Simulation summary

At the r2SCAN+rVV10 level, the Ba-Au-Zn compound Ba₈Au₃Zn (R3̄m) shows an elastic stiffness constant C11 of 21.9 GPa, an elastic stiffness constant C12 of 9.7 GPa, an elastic stiffness constant C13 of 8.0 GPa, an elastic stiffness constant C33 of 13.6 GPa, an elastic stiffness constant C44 of 5.1 GPa and an elastic stiffness constant C14 of 1.1 GPa.

At the r2SCAN level, orthorhombic magnesium germanium nitride shows an energy above hull (E_hull) of 0.0 meV/atom, a cohesive energy per atom of 4.53 eV/atom and a density of 4.42 g/cm³. In experiments on it, the density is 4.41 g/cm³ (X-ray density, X-ray powder diffraction).

At the r2SCAN level, lanthanum tungsten carbide (LaWC₂) (Pnma) shows a DOS at the Fermi level of 0.29 per eV per atom.

According to LDA, magnesium indium tin arsenide (MgIn₂SnAs₄) (I4̄2m) (at a pressure of 2 GPa) has a lowest zone-centre optic mode frequency (negative when imaginary) of 47.96 cm-1.